Simulation summary

r2SCAN run on RbBe2(BO3)F2 (R32, rhombohedral) finished: vibrational free energy (50 K) = 97 meV/atom, vibrational free energy (100 K) = 95 meV/atom, vibrational free energy (200 K) = 85 meV/atom, vibrational free energy (298 K) = 70 meV/atom, vibrational free energy (600 K) = -7 meV/atom, vibrational free energy (1000 K) = -159 meV/atom
r2SCAN run on Ca5Ga2N4 (Cmce, orthorhombic) finished: vibrational free energy (50 K) = 50 meV/atom, vibrational free energy (100 K) = 48 meV/atom, vibrational free energy (200 K) = 37 meV/atom, vibrational free energy (298 K) = 16 meV/atom, vibrational free energy (600 K) = -86 meV/atom, vibrational free energy (1000 K) = -279 meV/atom
r2SCAN run on V2Fe3Ge2 (R3m) finished: vibrational free energy (50 K) = 46 meV/atom, vibrational free energy (100 K) = 44 meV/atom, vibrational free energy (200 K) = 34 meV/atom, vibrational free energy (298 K) = 14 meV/atom, vibrational free energy (600 K) = -87 meV/atom, vibrational free energy (1000 K) = -280 meV/atom
r2SCAN run on Na5Er4Si4O16F (I-4) finished: vibrational free energy (50 K) = 73 meV/atom, vibrational free energy (100 K) = 71 meV/atom, vibrational free energy (200 K) = 61 meV/atom, vibrational free energy (298 K) = 45 meV/atom, vibrational free energy (600 K) = -42 meV/atom, vibrational free energy (1000 K) = -211 meV/atom
r2SCAN run on HfZr3C4 (Pm-3m, cubic) finished: vibrational free energy (50 K) = 69 meV/atom, vibrational free energy (100 K) = 68 meV/atom, vibrational free energy (200 K) = 60 meV/atom, vibrational free energy (298 K) = 46 meV/atom, vibrational free energy (600 K) = -35 meV/atom, vibrational free energy (1000 K) = -197 meV/atom
r2SCAN run on Cu2Cr3HfS8 (Pmna) finished: vibrational free energy (50 K) = 43 meV/atom, vibrational free energy (100 K) = 40 meV/atom, vibrational free energy (200 K) = 27 meV/atom, vibrational free energy (298 K) = 4 meV/atom, vibrational free energy (600 K) = -108 meV/atom, vibrational free energy (1000 K) = -314 meV/atom
r²SCAN+U run on CrSnMoO6 (P4_2nm, tetragonal) finished: vibrational free energy (50 K) = 75 meV/atom, vibrational free energy (100 K) = 74 meV/atom, vibrational free energy (200 K) = 68 meV/atom, vibrational free energy (298 K) = 55 meV/atom, vibrational free energy (600 K) = -19 meV/atom, vibrational free energy (1000 K) = -171 meV/atom
r2SCAN run on Ti2Ni2GaSb (I-42d, tetragonal) finished: vibrational free energy (50 K) = 38 meV/atom, vibrational free energy (100 K) = 36 meV/atom, vibrational free energy (200 K) = 22 meV/atom, vibrational free energy (298 K) = -1 meV/atom, vibrational free energy (600 K) = -116 meV/atom, vibrational free energy (1000 K) = -328 meV/atom
r2SCAN run on KLiSi2O5 (P2_1, monoclinic) finished: vibrational free energy (50 K) = 88 meV/atom, vibrational free energy (100 K) = 87 meV/atom, vibrational free energy (200 K) = 78 meV/atom, vibrational free energy (298 K) = 64 meV/atom, vibrational free energy (600 K) = -13 meV/atom, vibrational free energy (1000 K) = -166 meV/atom
r²SCAN+U run on ZrTaVO6 (P4_2nm, tetragonal) finished: vibrational free energy (50 K) = 67 meV/atom, vibrational free energy (100 K) = 66 meV/atom, vibrational free energy (200 K) = 57 meV/atom, vibrational free energy (298 K) = 42 meV/atom, vibrational free energy (600 K) = -42 meV/atom, vibrational free energy (1000 K) = -209 meV/atom
r2SCAN run on Cd4ZnO5 (R3m, rhombohedral) finished: vibrational free energy (50 K) = 48 meV/atom, vibrational free energy (100 K) = 44 meV/atom, vibrational free energy (200 K) = 28 meV/atom, vibrational free energy (298 K) = 3 meV/atom, vibrational free energy (600 K) = -114 meV/atom, vibrational free energy (1000 K) = -325 meV/atom
r²SCAN+rVV10 run on Cs4PbCl6 (R-3c, rhombohedral) finished: vibrational free energy (50 K) = 15 meV/atom, vibrational free energy (100 K) = 6 meV/atom, vibrational free energy (200 K) = -28 meV/atom, vibrational free energy (298 K) = -74 meV/atom, vibrational free energy (600 K) = -258 meV/atom, vibrational free energy (1000 K) = -562 meV/atom
r²SCAN+rVV10 run on GaSiS3 (P-31m, trigonal) finished: vibrational free energy (50 K) = 48 meV/atom, vibrational free energy (100 K) = 46 meV/atom, vibrational free energy (200 K) = 33 meV/atom, vibrational free energy (298 K) = 11 meV/atom, vibrational free energy (600 K) = -97 meV/atom, vibrational free energy (1000 K) = -297 meV/atom
r2SCAN run on YMg2Cu9 (P6_3/mmc, hexagonal) finished: vibrational free energy (50 K) = 30 meV/atom, vibrational free energy (100 K) = 27 meV/atom, vibrational free energy (200 K) = 9 meV/atom, vibrational free energy (298 K) = -20 meV/atom, vibrational free energy (600 K) = -153 meV/atom, vibrational free energy (1000 K) = -388 meV/atom
r²SCAN+U run on BaV3O8 (P2_1/m, monoclinic) finished: vibrational free energy (50 K) = 71 meV/atom, vibrational free energy (100 K) = 69 meV/atom, vibrational free energy (200 K) = 58 meV/atom, vibrational free energy (298 K) = 39 meV/atom, vibrational free energy (600 K) = -53 meV/atom, vibrational free energy (1000 K) = -229 meV/atom
r2SCAN run on Co3GaAl2 (P4/mmm, tetragonal) finished: vibrational free energy (50 K) = 47 meV/atom, vibrational free energy (100 K) = 46 meV/atom, vibrational free energy (200 K) = 36 meV/atom, vibrational free energy (298 K) = 16 meV/atom, vibrational free energy (600 K) = -83 meV/atom, vibrational free energy (1000 K) = -274 meV/atom
r²SCAN+U run on LiMn4O8 (P2_12_12_1, orthorhombic) finished: vibrational free energy (50 K) = 79 meV/atom, vibrational free energy (100 K) = 78 meV/atom, vibrational free energy (200 K) = 73 meV/atom, vibrational free energy (298 K) = 62 meV/atom, vibrational free energy (600 K) = -5 meV/atom, vibrational free energy (1000 K) = -149 meV/atom
r2SCAN run on HfGe2O6 (C2/c) finished: vibrational free energy (50 K) = 75 meV/atom, vibrational free energy (100 K) = 73 meV/atom, vibrational free energy (200 K) = 63 meV/atom, vibrational free energy (298 K) = 47 meV/atom, vibrational free energy (600 K) = -39 meV/atom, vibrational free energy (1000 K) = -206 meV/atom
r²SCAN+U run on Cu2FeAlO4 (P-3m1, trigonal) finished: vibrational free energy (50 K) = 68 meV/atom, vibrational free energy (100 K) = 67 meV/atom, vibrational free energy (200 K) = 58 meV/atom, vibrational free energy (298 K) = 42 meV/atom, vibrational free energy (600 K) = -43 meV/atom, vibrational free energy (1000 K) = -211 meV/atom
r2SCAN run on SrCuF4 (I4/mcm, tetragonal) finished: vibrational free energy (50 K) = 45 meV/atom, vibrational free energy (100 K) = 43 meV/atom, vibrational free energy (200 K) = 29 meV/atom, vibrational free energy (298 K) = 6 meV/atom, vibrational free energy (600 K) = -106 meV/atom, vibrational free energy (1000 K) = -312 meV/atom
r2SCAN run on Ag2ZnSiO4 (I-4, tetragonal) finished: vibrational free energy (50 K) = 63 meV/atom, vibrational free energy (100 K) = 59 meV/atom, vibrational free energy (200 K) = 43 meV/atom, vibrational free energy (298 K) = 19 meV/atom, vibrational free energy (600 K) = -90 meV/atom, vibrational free energy (1000 K) = -290 meV/atom
r2SCAN run on Na2HPO4·H2O (P-1, triclinic) finished: vibrational free energy (50 K) = 142 meV/atom, vibrational free energy (100 K) = 140 meV/atom, vibrational free energy (200 K) = 132 meV/atom, vibrational free energy (298 K) = 118 meV/atom, vibrational free energy (600 K) = 48 meV/atom, vibrational free energy (1000 K) = -92 meV/atom
r2SCAN run on LaPtSi2 (Cmcm) finished: vibrational free energy (50 K) = 36 meV/atom, vibrational free energy (100 K) = 32 meV/atom, vibrational free energy (200 K) = 15 meV/atom, vibrational free energy (298 K) = -12 meV/atom, vibrational free energy (600 K) = -138 meV/atom, vibrational free energy (1000 K) = -365 meV/atom
r2SCAN run on K2Sn(OH)6 (R-3, rhombohedral) finished: vibrational free energy (50 K) = 160 meV/atom, vibrational free energy (100 K) = 159 meV/atom, vibrational free energy (200 K) = 150 meV/atom, vibrational free energy (298 K) = 136 meV/atom, vibrational free energy (600 K) = 65 meV/atom, vibrational free energy (1000 K) = -75 meV/atom